Simulation summary

Formula, Space group, Theory, Remark, Magnetic moment [μB per formula unit]
LaCrH6, "R-3m, No. 166", PBEsol+SOC, -, 0.00
Ti3Al2Bi, "P4/nmm, No. 129", r²SCAN, the magnetic order is undecided, 0.00
CaHgSn2As2, "P-3m1, No. 164", r2SCAN+rVV10, -, 0.00
AgCu2F5, P21/m, r2SCAN+U, -, 0.00
Li13Ag3, "Pm-3m, No. 221", r²SCAN, -, 0.00
HfTi2Nb6P, Cmcm, r²SCAN, -, 0.00
ZnAlSiN3, "I-42d, No. 122", r2SCAN+rVV10, -, 0.00
K2OsO2(OH)4, I4/mmm, r2SCAN+rVV10, -, 0.00
YVO3, "Pnma, No. 62", r2SCAN+U, -, 0.00
hollandite BaRu6O12, "P4/n, No. 85", r²SCAN, -, 0.00
Mg3Pt5, "Cmmm, No. 65", r²SCAN, -, 0.00
VHf2Se4S2, C2/m, r2SCAN+rVV10, another spin order may be lower, 1.09
Mg5O4Te, "Cmcm, No. 63", r²SCAN, -, 0.00
cubic cesium lithium molybdate, -, r2SCAN+rVV10, -, 0.00
V6Pt7, "R-3m, No. 166", AM05, another spin order may be lower, 3.44
Ag2MgSnS4, I-42m, r2SCAN+rVV10, -, 0.00